Calculated properties

Formula  Theory  Remark  Result
AlAs (111)A deposited on CdCl2 (0001)  r²SCAN+rVV10  -  W_sep 0.28 J/m^2; minimum atom–atom distance between film and substrate 3.03 Å; interfacial dipole 0.25 eV
Fm-3m SrO(100) on P63mc CuI(11-20)  r²SCAN+rVV10  -  W_sep 0.557 J/m^2; minimum atom–atom distance between film and substrate 1.94 Å; interfacial dipole -2.26 eV
Li2Te (110) deposited on NdRhO3 (001)  r²SCAN+rVV10  -  W_sep 1.34 J/m^2; minimum atom–atom distance between film and substrate 1.80 Å; interfacial dipole -0.14 eV
CuAu (101)–Cu2O (111) (cuprite structure) interface  r²SCAN+rVV10  this method failed a lab check: a work of adhesion's change between two substrates  W_sep 1.80 J/m^2; work of adhesion W_ad (at most 2γ_metal) 1.80 J/m^2